Simulation summary

Within r²SCAN+U+rVV10 shifted to the HSE06 gap, BaFe2Cl8 [#15] is found to have a refractive index at 589 nm (at 55° from a) of 1.80, a refractive index at 589 nm (at 12° from c) of 1.83 and a refractive index at 589 nm (along b) of 1.84.